DFT results

We ran r2SCAN on the calcium scandium palladium germanide Ca2ScPd4Ge3 (space group P-4m2) and found that its unit cell dimension a is 4.218 Å, its unit-cell edge length c is 10.85 Å, its ρ is 6.609 g/cc and its average nearest-neighbour interatomic distance is 2.652 Å.
We ran r2SCAN on EuBr2·H2O (space group Pnma) and found that its ΔE_hull is 0.0 meV per atom, its cohesive energy E_c is 3.78 eV per atom and its ρ is 4.90 g/cc.